* Y6C3Te (space group P21/m): r²SCAN conventional cell volume 442.4 Å³, number of formula units Z 2
* cubic BiRbO$_3$ (space group Pm$\bar{3}$m): LDA conventional cell volume (5 atoms) 76.67 Å³
* monoclinic Pt$_5$Tl$_2$S$_6$ (space group P2$_1$/c): r²SCAN conventional cell volume 546.3 Å³, number of atoms in the cell 26
* Zr3Ru2NiGa3 (space group P-62m): PET-OMat-S (machine-learned potential) conventional cell volume (Z = 1) 150.5 Å³, volume per atom 16.72 Å³